Simulation summary

CuMnSc2O5 [P-6m2] by r2SCAN+U → net moment per magnetic atom from an unconstrained noncollinear calculation 0.00 Bohr magnetons